Calculated properties

MgAl2TeSe3 in P1
functional: DFT (r2SCAN)
remark: signs depend on the cell's orientation
d23 (SHG): -1.39 pm/V
d22 (SHG): -0.55 pm/V
d16 (SHG): -0.15 pm/V
d12 (SHG): -0.03 pm/V

C10H7NS in #2
functional: r2SCAN+rVV10 shifted to the HSE06 gap
long-wavelength index of refraction: 1.88
electronic dielectric constant: 3.52
real part of the complex refractive index at 589 nm: 1.95
zero-frequency electronic birefringence Δn(0): 0.507
589 nm birefringence: 0.586
V-number: 16

B2 iron monosilicide
functional: DFT (r2SCAN)
ν (Hill average): 0.292
longitudinal wave speed cL in a polycrystal: 8.037 km s⁻¹
transverse elastic wave velocity in the polycrystal: 4.359 km s⁻¹
ΘD (elastic): 668.5 K
measured: FeSi (epsilon, P213): Debye temperature = 494 K (from Mössbauer f-factor, 300-850 K, Mössbauer spectroscopy)

amorphous Ni44Au31P25
functional: DFT (r2SCAN)
remark: a learned potential made the glass; the alloy has partly unmixed; this method failed its lab check
κ_tot at 600 K: 9.88 W/m·K

TlInF6 in #163
functional: DFT (r2SCAN)
E_above_hull: 24 meV/atom
cohesive energy per atom: 3.60 eV/atom
mass density: 6.01 g/cc
heat of formation with spin-orbit effects included: -2.363 eV/atom

Ta2Se3 in #11
functional: DFT (r2SCAN)
mass density: 9.77 g/cc
energy above the lowest-energy combination of other phases: 19 meV/atom
cohesive energy per atom: 5.55 eV/atom
density of states at the Fermi level: 0.38 per eV per atom
measured: density = 10.04 g/cm³ (Mo2S3 type, X-ray density, X-ray diffraction)

Fe2Cr3O12 in #60
functional: r2SCAN+U
ΔEf: -1.63 eV/atom

Si, V migration by the interstitial mechanism, diamond-cubic, charge +2, unpaired electrons: 3
functional: RPA+ on r2SCAN's orbitals
3D migration barrier: 1.64 eV

Tl3TcBr7 in #8
functional: r2SCAN+rVV10
absolute value of the spin moment μS at the Tc site (SOC included): 2.12 μB

LaEu2SnN in P4/mmm
functional: r2SCAN+rVV10
Vzz at the La nucleus: -29.3 ×10²¹ V/m²
electric field gradient asymmetry η at the lanthanum nucleus: 0.00
La quadrupolar coupling constant CQ (absolute value): 146 MHz
highest zero-field quadrupole resonance frequency of the La nuclei: 31.3 MHz
Vzz at the Eu nucleus: -34.0 ×10²¹ V/m²
electric field gradient asymmetry η at the europium nucleus: 0.07

BeCu2BrCl3 in #8, -0.8% (010) biaxial strain
functional: hybrid DFT (HSE06)
calculated energy gap: 3.87 eV

ZrO2/largely disordered AgPb interface, with 7 O/nm² at the interface
functional: DFT (r2SCAN)
remark: a learned potential made the glass
separated-electrode WF: 4.441 eV